A neutral Pt vacancy (7-fold site) in Ca3Pt7Al2 (C2/m) (36-atom cell) was studied in r2SCAN meta-GGA, where its average outward breathing displacement of the defect's nearest neighbours equals -0.012 Å and its maximum host-atom displacement equals 0.109 Å.